Simulation summary

crystal  space group  functional  result
La3CuSiSe7  P63  r²SCAN+rVV10  square root of the c-axis mean-square displacement (MSD) of La at 298 K 0.092 angstrom; rms vibrational amplitude of lanthanum in a direction perpendicular to c at 298 K 0.088 angstrom; square root of the c-axis mean-square displacement (MSD) of Cu at 298 K 0.161 angstrom; rms vibrational amplitude of copper in a direction perpendicular to c at 298 K 0.100 angstrom; square root of the c-axis mean-square displacement (MSD) of Si at 298 K 0.081 angstrom; rms vibrational amplitude of silicon in a direction perpendicular to c at 298 K 0.092 angstrom
YFeTeO6  #163  r²SCAN+U  square root of the c-axis mean-square displacement (MSD) of Y at 298 K 0.062 angstrom; rms vibrational amplitude of yttrium in a direction perpendicular to c at 298 K 0.072 angstrom; square root of the c-axis mean-square displacement (MSD) of Fe at 298 K 0.083 angstrom; rms vibrational amplitude of iron in a direction perpendicular to c at 298 K 0.061 angstrom; square root of the c-axis mean-square displacement (MSD) of Te at 298 K 0.061 angstrom; rms vibrational amplitude of tellurium in a direction perpendicular to c at 298 K 0.053 angstrom
Ca2AsI  #166  r²SCAN+rVV10  square root of the c-axis mean-square displacement (MSD) of Ca at 298 K 0.110 angstrom; rms vibrational amplitude of calcium in a direction perpendicular to c at 298 K 0.107 angstrom; square root of the c-axis mean-square displacement (MSD) of As at 298 K 0.114 angstrom; rms vibrational amplitude of arsenic in a direction perpendicular to c at 298 K 0.092 angstrom; square root of the c-axis mean-square displacement (MSD) of I at 298 K 0.115 angstrom; rms vibrational amplitude of iodine in a direction perpendicular to c at 298 K 0.128 angstrom
SrCd2As2  #164  r²SCAN+rVV10  square root of the c-axis mean-square displacement (MSD) of Sr at 298 K 0.099 angstrom; rms vibrational amplitude of strontium in a direction perpendicular to c at 298 K 0.100 angstrom; square root of the c-axis mean-square displacement (MSD) of Cd at 298 K 0.113 angstrom; rms vibrational amplitude of cadmium in a direction perpendicular to c at 298 K 0.108 angstrom; square root of the c-axis mean-square displacement (MSD) of As at 298 K 0.097 angstrom; rms vibrational amplitude of arsenic in a direction perpendicular to c at 298 K 0.093 angstrom
CsHoCdTe3  #63  r²SCAN+rVV10  u_rms(Cd) along a at 298 K 0.127 angstrom; rms displacement of Cd along the b axis at 298 K 0.153 angstrom; square root of the c-axis mean-square displacement (MSD) of Cd at 298 K 0.116 angstrom; u_rms(Te) along a at 298 K 0.114 angstrom; rms displacement of Te along the b axis at 298 K 0.125 angstrom; square root of the c-axis mean-square displacement (MSD) of Te at 298 K 0.113 angstrom
delta-WC  -  r2SCAN  square root of the c-axis mean-square displacement (MSD) of W at 298 K 0.033 angstrom; rms vibrational amplitude of tungsten in a direction perpendicular to c at 298 K 0.036 angstrom; square root of the c-axis mean-square displacement (MSD) of C at 298 K 0.052 angstrom; rms vibrational amplitude of carbon in a direction perpendicular to c at 298 K 0.054 angstrom
triclinic NaTiSi2O6  -  r²SCAN+U  u_rms(Si) along a at 298 K 0.061 angstrom; rms displacement of Si along the b axis at 298 K 0.065 angstrom; square root of the c-axis mean-square displacement (MSD) of Si at 298 K 0.065 angstrom; u_rms(O) along a at 298 K 0.081 angstrom; rms displacement of O along the b axis at 298 K 0.083 angstrom; square root of the c-axis mean-square displacement (MSD) of O at 298 K 0.084 angstrom
TlSCN  Pbcm  r2SCAN  u_rms(N) along a at 298 K 0.188 angstrom; rms displacement of N along the b axis at 298 K 0.197 angstrom; square root of the c-axis mean-square displacement (MSD) of N at 298 K 0.295 angstrom; u_rms(S) along a at 298 K 0.174 angstrom; rms displacement of S along the b axis at 298 K 0.164 angstrom; square root of the c-axis mean-square displacement (MSD) of S at 298 K 0.208 angstrom
Ba2MnTaO6  #139  r²SCAN+U  square root of the c-axis mean-square displacement (MSD) of O at 298 K 0.087 angstrom; rms vibrational amplitude of oxygen in a direction perpendicular to c at 298 K 0.078 angstrom
melilite-type Ba2MnSi2O7  -  r²SCAN+U  square root of the c-axis mean-square displacement (MSD) of O at 298 K 0.093 angstrom; rms vibrational amplitude of oxygen in a direction perpendicular to c at 298 K 0.103 angstrom
BaMn2As2  I4/mmm  r2SCAN  square root of the c-axis mean-square displacement (MSD) of Ba at 298 K 0.121 angstrom; rms vibrational amplitude of barium in a direction perpendicular to c at 298 K 0.114 angstrom; square root of the c-axis mean-square displacement (MSD) of Mn at 298 K 0.106 angstrom; rms vibrational amplitude of manganese in a direction perpendicular to c at 298 K 0.091 angstrom; square root of the c-axis mean-square displacement (MSD) of As at 298 K 0.096 angstrom; rms vibrational amplitude of arsenic in a direction perpendicular to c at 298 K 0.093 angstrom
velikite (Cu2HgSnS4)  -  r2SCAN  square root of the c-axis mean-square displacement (MSD) of Cu at 298 K 0.140 angstrom; rms vibrational amplitude of copper in a direction perpendicular to c at 298 K 0.132 angstrom; square root of the c-axis mean-square displacement (MSD) of Hg at 298 K 0.144 angstrom; rms vibrational amplitude of mercury in a direction perpendicular to c at 298 K 0.145 angstrom; square root of the c-axis mean-square displacement (MSD) of Sn at 298 K 0.095 angstrom; rms vibrational amplitude of tin in a direction perpendicular to c at 298 K 0.097 angstrom
BaCa4Co2N4  #130  r2SCAN  square root of the c-axis mean-square displacement (MSD) of N at 298 K 0.080 angstrom; rms vibrational amplitude of nitrogen in a direction perpendicular to c at 298 K 0.103 angstrom